Calculated properties

We ran r²SCAN+rVV10 on LiHBrCl in Cm and found that its lithium electric field gradient (Vzz) is 0.052 ×10²¹ V/m², its Li quadrupolar asymmetry parameter ηQ is 0.81, its Li quadrupolar coupling constant CQ (absolute value) is 0.050 MHz, its highest pure quadrupole resonance frequency of lithium is 0.028 MHz, its hydrogen electric field gradient (Vzz) is 1.89 ×10²¹ V/m² and its H quadrupolar asymmetry parameter ηQ is 0.01.
We ran DFT-r2SCAN on Ni2AgAl3 in P4/mmm and found that its nickel electric field gradient (Vzz) is 0.49 ×10²¹ V/m², its Ni quadrupolar asymmetry parameter ηQ is 0.00, its Ni quadrupolar coupling constant CQ (absolute value) is 1.93 MHz, its highest pure quadrupole resonance frequency of nickel is 0.967 MHz, its silver electric field gradient (Vzz) is 2.30 ×10²¹ V/m² and its Ag quadrupolar asymmetry parameter ηQ is 0.00.
When Sc2CSb in R-3m is calculated with DFT-r2SCAN, the antimony electric field gradient (Vzz) is -34.3 ×10²¹ V/m², the Sb quadrupolar asymmetry parameter ηQ is 0.00, the Sb quadrupolar coupling constant CQ (absolute value) is 450 MHz and the highest pure quadrupole resonance frequency of antimony is 135 MHz.
We ran DFT-r2SCAN on Y3AuZn in Cmcm and found that its zinc electric field gradient (Vzz) is -1.57 ×10²¹ V/m², its Zn quadrupolar asymmetry parameter ηQ is 0.14, its Zn quadrupolar coupling constant CQ (absolute value) is 4.62 MHz and its highest pure quadrupole resonance frequency of zinc is 1.38 MHz.